Simulation summary

r2SCAN+rVV10 gives Ti₃Al (0001) [P6₃/mmc] on a Mg₃NF₃ (100) [Pm-3m] substrate (remark: this method failed a lab check: work of separation) a separation work of 1.39 J m-2.